Calculated properties

Crystal, Space group, System, Theory, Remark, Result
Cr3Ni, Pm-3n, "under biaxial strain of +1% in the (001) plane, other dimensions fixed", r2SCAN, -, reflectance at 589 nm 71.21 %; refractive index at 589 nm 3.386; extinction coefficient at 589 nm 5.273; refractive index at 193 nm 0.866; extinction coefficient at 193 nm 2.329
HfS5, Cmcm, with the lattice vectors of TiS5, rev-vdW-DF2, doubtful, reflectance at 589 nm 38.22 %; extinction coefficient at 589 nm 1.639